{"formula": "barium platinum silicide BaPt4Si4", "case": "thin film exposing the (100) face, thickness t ≈ 13 Å (ordered-cell indices), Ir substitution at the outermost Pt sites", "xc": "LDA", "remark": "doubtful", "work function [eV]": 3.9}
{"formula": "MAX-phase Nb2GaC", "case": "C(1s) photoemission peak, reference: graphite, in space group 194", "xc": "r2SCAN", "binding energy from the Fermi level [eV]": 282.98, "binding energy shift [eV]": -1.42, "initial state part of the shift [eV]": -0.25, "screening part of the shift [eV]": -1.17}
{"formula": "rubidium lithium mercury sulfide RbLiHgS2", "sg": "I-4m2, tetragonal", "xc": "r2SCAN with spin–orbit coupling", "valence spin splitting [meV]": 0.00, "conduction spin splitting [meV]": 0.00, "conduction spin splitting coefficient α [eV Å]": 0.10}
{"formula": "Ge3C", "sg": "Imm2, orthorhombic", "xc": "GFN1-xTB (tight binding)", "volume [Å³/atom]": 18}
{"formula": "Ti5NbNi4", "sg": "P4/mmm", "xc": "r2SCAN", "absorption of a small sphere in water (400 to 700 nm) [μm²/μm³]": 14, "absorption of a small sphere in water (700 to 1350 nm) [μm²/μm³]": 4.9}
{"formula": "wurtz-stannite Cu2FeSiS4", "xc": "r2SCAN", "highest mode slope [cm-1/GPa]": 6.1, "highest mode Gruneisen parameter": 1.02, "least Gruneisen parameter of modes from 50 cm-1": -1.3, "bulk modulus [GPa]": 85}
{"formula": "cesium actinium uranium sulfide Cs2Ac2US6", "sg": "C2/m, monoclinic", "xc": "r2SCAN+rVV10 shifted to the HSE06 gap", "refractive index at long wavelengths": 1.97, "electronic permittivity": 3.89, "refractive index at 589 nm": 2.03, "birefringence at long wavelengths": 0.112, "birefringence at 589 nm": 0.133, "Abbe number": 22}
{"formula": "NbW3S7Te", "sg": "P3m1, trigonal", "xc": "r2SCAN+D3(BJ)", "lattice constant a [Å]": 3.249, "lattice constant c [Å]": 25.09, "density [g/cm³]": 7.213, "mean distance to the nearest neighbour [Å]": 2.450}
{"formula": "defect spinel Zn2Ti3O8", "case": "electron transport", "xc": "r2SCAN with spin–orbit coupling", "Seebeck coefficient at 300 K (doping 1e+18 per cm³) [μV/K]": -482, "Seebeck coefficient at 300 K (doping 1e+19 per cm³) [μV/K]": -287, "Seebeck coefficient at 300 K (doping 1e+20 per cm³) [μV/K]": -118}
{"formula": "SeI2", "sg": "Fd-3m", "xc": "r2SCAN+rVV10", "energy above hull [meV/atom]": 163, "cohesive energy [eV/atom]": 1.71, "density [g/cm³]": 2.16, "formation energy with spin-orbit coupling [eV/atom]": 0.155}
{"formula": "TiNiCu2", "sg": "P4/nmm", "xc": "HSE06", "energy of formation [eV/atom]": -0.2}
{"formula": "tetragonal Fe3B", "sg": "I-4, tetragonal", "xc": "r2SCAN", "rms displacement at 298 K (Fe, c) [Å]": 0.064, "rms displacement at 298 K (Fe, perpendicular to c) [Å]": 0.067, "rms displacement at 298 K (B, c) [Å]": 0.077, "rms displacement at 298 K (B, perpendicular to c) [Å]": 0.078}
{"formula": "TiMo2 intermetallic", "sg": "I4/mmm, tetragonal", "case": "(110)-oriented surface, 6.6 Å thick film", "xc": "MVS", "density of states within about 0.2 eV of the Fermi level [states/eV per atom]": 1.038}
{"formula": "Cu2CdSnS2Se2", "sg": "Fmm2", "xc": "PBEsol", "lowest optical phonon at the zone centre (negative if imaginary) [cm⁻¹]": 49.62}
{"formula": "Ra2YPtO6", "sg": "Fm-3m", "xc": "r2SCAN", "sizes of spin moments (with spin-orbit coupling, Pt) [μB]": 0.19, "net spin moment (with spin-orbit coupling) [μB per formula unit]": 0.56}
{"formula": "rubidium barium actinium oxide Rb3BaAc2O6", "sg": "C2/m, monoclinic", "xc": "r2SCAN", "net moment [μB/atom]": 0.1}